BaLa2I8 (C2/m) by DFT (r2SCAN) => net moment per formula unit 0.00 μB
ScCo3Al9 (R32) by DFT (PBE) => net moment per formula unit 0.00 μB
Co8Fe4Si3Ge (Pm-3m) by DFT (PBEsol) (remark: another spin order may be lower) => net moment per formula unit 20.73 μB
BaThN2 (R-3m) by r2SCAN+rVV10 => net moment per formula unit 0.00 μB